Calculated properties

| formula | symmetry | method | energy above hull (E$_{hull}$) [meV per atom] | volumetric mass density [g/cm³] | formation enthalpy with spin-orbit coupling [eV per atom] |
|---|---|---|---|---|---|
| FrLiMgSe2 | I-4m2 | r2SCAN+rVV10 | 0.0 | 4.90 | -1.506 |